Computed values

Within r2SCAN + SOC, orthorhombic KZn4(PO4)3 (Pccn) is found to have a valence spin splitting of 0.00 meV, a valence spin splitting coefficient α of 0.00 eV Å, a conduction spin splitting of 0.00 meV and a conduction spin splitting coefficient α of 0.00 eV Å.
Within r2SCAN + SOC, triclinic C10H8N2O (P-1) is found to have a valence spin splitting of 0.00 meV, a valence spin splitting coefficient α of 0.00 eV Å, a conduction spin splitting of 0.00 meV and a conduction spin splitting coefficient α of 0.00 eV Å.
Within r2SCAN + SOC, monoclinic CsH2PO3Se (Cm) is found to have a valence spin splitting of 0.00 meV and a conduction spin splitting of 0.00 meV.
LaCuSnSe3 (Cmcm) was studied in r2SCAN + SOC, where its valence spin splitting equals 0.00 meV, its valence spin splitting coefficient α equals 0.00 eV Å, its conduction spin splitting equals 0.00 meV and its conduction spin splitting coefficient α equals 0.00 eV Å.
Within r2SCAN + SOC, RaCl2 (Fm-3m) is found to have a valence spin splitting of 0.00 meV, a valence spin splitting coefficient α of 0.00 eV Å, a conduction spin splitting of 0.00 meV and a conduction spin splitting coefficient α of 0.00 eV Å.
Within r2SCAN + SOC, monoclinic NbOIBr (C2) is found to have a valence spin splitting of 10 meV, a valence spin splitting coefficient α of 0.15 eV Å, a conduction spin splitting of 8 meV and a conduction spin splitting coefficient α of 0.10 eV Å.
trigonal KMgAlBr6 (P-31c) was studied in r2SCAN + SOC, where its valence spin splitting equals 0.00 meV, its valence spin splitting coefficient α equals 0.00 eV Å, its conduction spin splitting equals 0.00 meV and its conduction spin splitting coefficient α equals 0.00 eV Å.
Within r2SCAN + SOC, Cs2Rb2BeAs2 (R-3m) is found to have a valence spin splitting of 0.00 meV, a valence spin splitting coefficient α of 0.00 eV Å, a conduction spin splitting of 0.00 meV and a conduction spin splitting coefficient α of 0.00 eV Å.
monoclinic Ga4TiO8 (C2/m) was studied in r2SCAN + SOC, where its valence spin splitting equals 0.00 meV, its valence spin splitting coefficient α equals 0.00 eV Å, its conduction spin splitting equals 0.00 meV and its conduction spin splitting coefficient α equals 0.00 eV Å.
Within r2SCAN + SOC, triclinic Pb(HF)2(AsF6)2 (P-1) is found to have a valence spin splitting of 0.00 meV, a valence spin splitting coefficient α of 0.00 eV Å, a conduction spin splitting of 0.00 meV and a conduction spin splitting coefficient α of 0.00 eV Å.
Within r2SCAN + SOC, monoclinic Hf(AsO4)F (C2/m) is found to have a valence spin splitting of 0.00 meV, a valence spin splitting coefficient α of 0.00 eV Å, a conduction spin splitting of 0.00 meV and a conduction spin splitting coefficient α of 0.00 eV Å.
tetragonal V9O21(PO4) (I-4) was studied in r2SCAN + SOC, where its valence spin splitting equals 1 meV and its conduction spin splitting equals 0.00 meV.